Simulation summary

[PBEsol] In4Al3P6Sb (space group Cm): unit cell volume (28 atoms) = 677.5 Å³
[rev-vdW-DF2] monoclinic Zr₂Pt₂TeS₂Se₅ (space group Pm): unit cell volume (12 atoms) = 272.5 Å³
[optB86b-vdW] Mo2WB6 (space group R-3m): unit cell volume (hexagonal axes, Z = 3) = 238.4 Å³
[r²SCAN] monoclinic strontium magnesium aluminum carbide (SrMgAl₄C₄) (space group P2/m): unit cell volume = 129.5 Å³, number of atoms in the cell = 10